Computed values

Crystal & Symmetry & Functional & Unit-cell volume [Å³] & Number of atoms in the cell & Volume per atom [Å³] \\
\hline
PbSi₂ & P3m1 & PBE & 161.7 & 6 & 26.94 \\